DFT results

When HgGaCl₄ in P-1, no. 2 (pressurized to 1 GPa) is calculated with r2SCAN+D3(BJ), the computed band gap is 3.1 eV.
We ran HSE06 hybrid DFT on Tl2TiO3 in Pnma and found that its computed band gap is 2.9 eV.
We ran r2SCAN+rVV10 on TaNb₂Te₅ in C2/m, no. 12 (non-spin-polarized) and found that its computed band gap is 0.0 eV.
When BiCu(PO4)2 in P21/m is calculated with HSE06 hybrid DFT, the computed band gap is 0.8 eV.